* tetragonal BaO$_{2}$ in I4/mmm, negative charge carriers (e⁻): HSE06 with spin–orbit coupling Seebeck coefficient at 600 K and a carrier concentration of 1e+18 cm⁻³ -527 μV K⁻¹, Seebeck coefficient at 600 K and a carrier concentration of 1e+19 cm⁻³ -331 μV K⁻¹, Seebeck coefficient at 600 K and a carrier concentration of 1e+20 cm⁻³ -149 μV K⁻¹
* trigonal Bi$_{2}$In$_{2}$Se$_{5}$ in P$\bar{3}$m1, holes: r2SCAN with spin–orbit coupling (remark: The undoped crystal's own electrons and holes change the coefficient by 10 μV/K or more up to 10²⁰ per cm³ at 300 K, up to 10²¹ at 600 K and up to 10²¹ at 900 K, and the second set's often at heavier doping and lower temperature too. Those values, of which some even have their sign reversed, hang on the overlap, and on giving electrons and holes the same relaxation time. r2SCAN can close a real gap. HSE06 gives these bands no gap) Seebeck coefficient at 600 K and a carrier concentration of 1e+19 cm⁻³ 4 μV K⁻¹, Seebeck coefficient at 600 K and a carrier concentration of 1e+20 cm⁻³ 8 μV K⁻¹, Seebeck coefficient at 600 K and a carrier concentration of 1e+21 cm⁻³ 27 μV K⁻¹
* monoclinic Ga$_{3}$AsTe$_{2}$Se in Cm, negative charge carriers (e⁻): r2SCAN with spin–orbit coupling (remark: The undoped crystal's own electrons and holes change the coefficient by 10 μV/K or more up to 10¹⁸ per cm³ at 900 K, and the second set's often at heavier doping and lower temperature too. Those values hang on the gap, and on giving electrons and holes the same relaxation time. r2SCAN usually makes a gap too narrow. HSE06 gives these bands a gap of 1.31 eV) Seebeck coefficient at 600 K and a carrier concentration of 1e+18 cm⁻³ -472 μV K⁻¹, Seebeck coefficient at 600 K and a carrier concentration of 1e+19 cm⁻³ -290 μV K⁻¹, Seebeck coefficient at 600 K and a carrier concentration of 1e+20 cm⁻³ -145 μV K⁻¹, Seebeck coefficient at 600 K and a carrier concentration of 1e+21 cm⁻³ -51 μV K⁻¹
* hexagonal RbZnF$_{3}$, holes: r2SCAN with spin–orbit coupling (remark: The holes are so heavy that they may hop rather than move in bands, which the calculation assumes) Seebeck coefficient at 600 K and a carrier concentration of 1e+18 cm⁻³ 842 μV K⁻¹, Seebeck coefficient at 600 K and a carrier concentration of 1e+19 cm⁻³ 644 μV K⁻¹, Seebeck coefficient at 600 K and a carrier concentration of 1e+20 cm⁻³ 445 μV K⁻¹, Seebeck coefficient at 600 K and a carrier concentration of 1e+21 cm⁻³ 244 μV K⁻¹
* monoclinic Bi(SO$_{3}$)F in P2$_{1}$/m, holes: r2SCAN with spin–orbit coupling Seebeck coefficient at 600 K and a carrier concentration of 1e+18 cm⁻³ 745 μV K⁻¹, Seebeck coefficient at 600 K and a carrier concentration of 1e+19 cm⁻³ 546 μV K⁻¹, Seebeck coefficient at 600 K and a carrier concentration of 1e+20 cm⁻³ 348 μV K⁻¹, Seebeck coefficient at 600 K and a carrier concentration of 1e+21 cm⁻³ 155 μV K⁻¹
* monoclinic InSbSe in Pm, negative charge carriers (e⁻): HSE06 with spin–orbit coupling Seebeck coefficient at 600 K and a carrier concentration of 1e+18 cm⁻³ -465 μV K⁻¹, Seebeck coefficient at 600 K and a carrier concentration of 1e+19 cm⁻³ -272 μV K⁻¹, Seebeck coefficient at 600 K and a carrier concentration of 1e+20 cm⁻³ -126 μV K⁻¹, Seebeck coefficient at 600 K and a carrier concentration of 1e+21 cm⁻³ -72 μV K⁻¹
* vimsite (CaB$_{2}$O$_{2}$(OH)$_{4}$), negative charge carriers (e⁻): r2SCAN with spin–orbit coupling Seebeck coefficient at 600 K and a carrier concentration of 1e+18 cm⁻³ -508 μV K⁻¹, Seebeck coefficient at 600 K and a carrier concentration of 1e+19 cm⁻³ -312 μV K⁻¹, Seebeck coefficient at 600 K and a carrier concentration of 1e+20 cm⁻³ -135 μV K⁻¹
* double perovskite La$_{2}$MgSnO$_{6}$, negative charge carriers (e⁻): HSE06 with spin–orbit coupling Seebeck coefficient at 600 K and a carrier concentration of 1e+18 cm⁻³ -504 μV K⁻¹, Seebeck coefficient at 600 K and a carrier concentration of 1e+19 cm⁻³ -309 μV K⁻¹, Seebeck coefficient at 600 K and a carrier concentration of 1e+20 cm⁻³ -129 μV K⁻¹
* MgAgAs-type ErPtSb, negative charge carriers (e⁻): HSE06 Seebeck coefficient at 600 K and a carrier concentration of 1e+18 cm⁻³ -525 μV K⁻¹, Seebeck coefficient at 600 K and a carrier concentration of 1e+19 cm⁻³ -360 μV K⁻¹, Seebeck coefficient at 600 K and a carrier concentration of 1e+20 cm⁻³ -247 μV K⁻¹, Seebeck coefficient at 600 K and a carrier concentration of 1e+21 cm⁻³ -113 μV K⁻¹
* tetragonal LaAg$_{2}$BiO$_{2}$Se$_{2}$ in P4mm, holes: HSE06 with spin–orbit coupling Seebeck coefficient at 600 K and a carrier concentration of 1e+18 cm⁻³ 727 μV K⁻¹, Seebeck coefficient at 600 K and a carrier concentration of 1e+19 cm⁻³ 530 μV K⁻¹, Seebeck coefficient at 600 K and a carrier concentration of 1e+20 cm⁻³ 333 μV K⁻¹, Seebeck coefficient at 600 K and a carrier concentration of 1e+21 cm⁻³ 146 μV K⁻¹
* monoclinic SnTeSe$_{4}$ in P2/m, negative charge carriers (e⁻): r2SCAN with spin–orbit coupling (remark: The undoped crystal's own electrons and holes change the coefficient by 10 μV/K or more up to 10¹⁹ per cm³ at 300 K, up to 10²⁰ at 600 K and up to 10²⁰ at 900 K, and the second set's often at heavier doping and lower temperature too. Those values, of which some even have their sign reversed, hang on the overlap, and on giving electrons and holes the same relaxation time. r2SCAN can close a real gap. HSE06 gives these bands a gap of 0.22 eV) Seebeck coefficient at 600 K and a carrier concentration of 1e+18 cm⁻³ 51 μV K⁻¹, Seebeck coefficient at 600 K and a carrier concentration of 1e+19 cm⁻³ 37 μV K⁻¹, Seebeck coefficient at 600 K and a carrier concentration of 1e+20 cm⁻³ -63 μV K⁻¹
* double perovskite Sr2AlTaO6 in Fm-3m, electrons: r2SCAN with spin–orbit coupling Seebeck coefficient at 600 K and a carrier concentration of 1e+18 cm⁻³ -666 μV K⁻¹, Seebeck coefficient at 600 K and a carrier concentration of 1e+19 cm⁻³ -469 μV K⁻¹, Seebeck coefficient at 600 K and a carrier concentration of 1e+20 cm⁻³ -276 μV K⁻¹, Seebeck coefficient at 600 K and a carrier concentration of 1e+21 cm⁻³ -122 μV K⁻¹